Simulation summary

formula; symmetry; functional; remark; result
BaSbO2Cl; Cmcm; DFT-r2SCAN; -; magnetic moment per formula unit 0.00 μB
A15 AlNb3; Pm-3n; rVV10; -; total spin moment per formula unit 0.00 μB
BaLiNbO4; P63; DFT-PBE; -; net magnetic moment 0.00 μB per formula unit
Ba2Co3Cu2Ir; Pm; r²SCAN+rVV10; another spin order may be lower; magnetic moment per formula unit 4.46 μB
MoTa2Te6; C2/m; r²SCAN+D4; -; magnetic moment 0.00 μB per formula unit
MoNbO8Ti2; C222; MS2; another spin order may be lower; magnetic moment 2.97 μB/formula unit
post-perovskite CaO3Pt; -; r²SCAN+rVV10; -; total spin moment 0.00 μB per formula unit
NbTe6Ti2; P-31m; r²SCAN+D4; the magnetic order is undecided; magnetic moment 0.00 μB/formula unit